First-principles data

Q: What does PBEsol on HSE06 bands with spin–orbit coupling give for CaMg2P2 (P-3m1)?
A: The electron mobility averaged over all directions at 300 K is 88.77 cm2/V·s, the μ_n (⊥ c, T = 300 K) is 119.9 cm2/V·s, the μ_e along c at 300 K is 26.58 cm2/V·s, the μ_p at 300 K (isotropic average) is 88.85 cm2/V·s, the μ_h (⊥ c, 300 K) is 49.13 cm2/V·s and the μ_h,c (300 K) is 168.3 cm2/V·s.

Task: estimate the r2SCAN+rVV10 result for C12H28BrN (I-4).
Answer: effective mass of electrons 0.96 m₀